LuP2Sc in R-3m, no. 166 was studied in WC, where its unit cell volume (hexagonal axes) equals 229.6 Å³, its number of atoms in the cell equals 12 and its volume per atom equals 19.14 Å³.
Within N12-SX, rock-salt zinc telluride is found to have a unit cell volume (8 atoms) of 183.0 Å³.
Ru2TaTi in Fm-3m, no. 225 was studied in GGA-PBEsol, where its unit cell volume equals 237.1 Å³ and its number of formula units Z equals 4.
Within r²SCAN, Ge2LiMnO6 in C2/c, no. 15 is found to have a unit cell volume of 449.6 Å³, a number of formula units Z of 4 and a volume per atom of 11.24 Å³.